First-principles data

crystal & space group & functional & volume [Å³ per atom] \\
\hline
hexagonal Ti$_6$CuSe$_2$ & P$\bar{6}$2m & r2SCAN meta-GGA & 16 \\
orthorhombic LiTlInNbTe$_4$ & I222 & DFT (PBEsol) & 30 \\
ZnS2 & Pa-3 & rVV10 & 18 \\
monoclinic BaMg$_3$Sn$_2$ & C2/m & r2SCAN meta-GGA & 29 \\